At the r2SCAN + spin-orbit coupling level, TiCoRuZn (#99) shows a μ<sub>orb</sub> of Ti (spins ∥ c) of -0.003 Bohr magnetons, a μ<sub>orb</sub> of Co (spins ∥ c) of 0.045 Bohr magnetons, a μ<sub>orb</sub> of Ru (spins ∥ c) of 0.001 Bohr magnetons and an orbital moment per Co atom (M ∥ a) of 0.055 Bohr magnetons.
According to r2SCAN + spin-orbit coupling, VNi<sub>4</sub>Pd<sub>3</sub> (#139) has a μ<sub>orb</sub> of V (spins ∥ c) of -0.007 Bohr magnetons and an orbital moment per V atom (M ∥ a) of -0.005 Bohr magnetons.
At the r2SCAN + spin-orbit coupling level, LaCoP (#194) shows a μ<sub>orb</sub> of Co (spins ∥ c) of 0.088 Bohr magnetons and an orbital moment per Co atom (M ∥ a) of 0.080 Bohr magnetons.
At the r2SCAN + spin-orbit coupling level, VMoCo<sub>6</sub> (#187) shows a μ<sub>orb</sub> of V (spins ∥ c) of -0.014 Bohr magnetons and an orbital moment per V atom (M ∥ a) of -0.012 Bohr magnetons.
According to r2SCAN + spin-orbit coupling, Ti<sub>3</sub>VIr (#221) has an orbital moment per V atom (M ∥ a) of -0.011 Bohr magnetons and an orbital moment per Ir atom (M ∥ a) of 0.013 Bohr magnetons.
At the r2SCAN + spin-orbit coupling level, Ta<sub>2</sub>Co<sub>3</sub>Ni<sub>2</sub> (#12) shows a μ<sub>orb</sub> of Ni (spins ∥ b) of 0.002 Bohr magnetons.
According to r2SCAN + spin-orbit coupling, Y<sub>2</sub>FeAu (#123) has a μ<sub>orb</sub> of Fe (spins ∥ c) of 0.033 Bohr magnetons and an orbital moment per Fe atom (M ∥ a) of 0.069 Bohr magnetons.
At the r2SCAN + spin-orbit coupling level, NiAuS<sub>2</sub> (#194) shows a μ<sub>orb</sub> of Ni (spins ∥ c) of 0.039 Bohr magnetons, a μ<sub>orb</sub> of S (spins ∥ c) of -0.004 Bohr magnetons, an orbital moment per Ni atom (M ∥ a) of 0.038 Bohr magnetons and an orbital moment per S atom (M ∥ a) of 0.001 Bohr magnetons.